formula	symmetry	theory	solar absorptivity of the opaque material [%]	luminous transmittance T_lum for a 10 nm thin film [%]	width of the hyperbolic frequency range [eV]	average interband ε₂ between 800 and 2500 nm
Sr3Mn2WO9	P-3m1	r2SCAN+U	79	70	0.00	5.9
AgNiF4	Cmmm, #65	r2SCAN+U	86	82	0.10	2.4
Zn2SnTe4	P-42m, #111	r2SCAN+rVV10	69	55	0.00	2.1
Y8C4O3	C2/m, #12	DFT (r2SCAN)	64	50	0.00	15